Calculated properties

Compound	Space group	Theory	Result
trigonal Al₄AsP₃	No. 156	r2SCAN+rVV10	total spin moment 0.00 μB/formula unit
LiI	Fm-3m	r²SCAN	total magnetic moment 0.00 μB per formula unit